Calculated properties

Q: What does HSE06 give for Zn2CaN2 (space group P-3m1)?
A: The unit cell volume is 61.60 Å³, the number of formula units Z is 1 and the volume per atom is 12.32 Å³.